First-principles data

PBEsol+DMFT run on cubic Co2LiSi (Fm-3m, #225) finished: coefficient of the T-linear term in the electronic heat capacity = 4.788 mJ/(mol K²)